Computed values

We ran r2SCAN+rVV10 on CoGaSe3 (P-3m1) and found that its unit cell volume (10 atoms) is 204.4 Å³ and its volume per atom is 20.44 Å³.
We ran r2SCAN+rVV10 on AlRhBr2Cl4 (P-1) and found that its volume of the unit cell (Z = 2) is 411.5 Å³ and its volume per atom is 25.72 Å³.
We ran r2SCAN+rVV10 on Zn(OH)F (P3m1) and found that its conventional cell volume is 37.84 Å³ and its number of atoms in the cell is 4.
We ran PET-MAD-S 1.6 (machine-learned potential) on CaLaCuGa (F-43m) and found that its conventional cell volume (Z = 4) is 389.2 Å³.
We ran DFT-PBEsol on Y3ScAg6 (Amm2) and found that its volume of the conventional unit cell is 416.8 Å³ and its number of formula units Z is 2.
We ran DFT-PBEsol on Au2ClBr (Amm2) and found that its cell volume is 166.6 Å³ and its number of atoms in the cell is 8.
When In4AlSb5 (I-4m2) is calculated with PET-OMat-S+D3(BJ) (machine-learned potential), the conventional cell volume is 675.4 Å³, the number of formula units Z is 2 and the volume per atom is 33.77 Å³.
When Li6NiZn2Si3 (Imm2) is calculated with DFT-PBEsol, the unit-cell volume is 299.3 Å³ and the number of formula units Z is 2.
We ran DFT-PBE on ScGa3O6 (Cm) and found that its volume of the unit cell is 232.1 Å³, its number of atoms in the cell is 20 and its volume per atom is 11.60 Å³.
When Ba2GaAl4Si3 (P-4m2) is calculated with DFT-r2SCAN, the volume of the unit cell is 221.4 Å³ and the number of atoms in the cell is 10.
When Ag7AuGa2Sb (Cm) is calculated with DFT-r2SCAN, the cell volume V is 392.8 Å³ and the number of formula units Z is 2.
When CsMoBr6 (R-3m) is calculated with DFT-PBEsol, the cell volume V (hexagonal axes, 24 atoms) is 784.5 Å³.
When rock-salt CeN is calculated with vdW-DF2, the unit cell volume is 142.6 Å³ and the number of atoms in the cell is 8.
We ran DFT-PBE on Lu3O4I (P4/mmm) and found that its unit-cell volume is 140.2 Å³ and its number of formula units Z is 1.
When BaLa2YRu (P4/mmm) is calculated with MACE-MPA-0 (machine-learned potential), the unit cell volume (5 atoms) is 180.6 Å³.
We ran DFT-PBEsol on Hf2Pt2Co2ZnGa (P-4m2) and found that its volume of the conventional unit cell (Z = 1) is 118.9 Å³.